DFT results

According to r2SCAN+rVV10, rhombohedral ZnGa₄As₄S (R3m) has an equilibrium crystal shape (ECS) flatness of 1.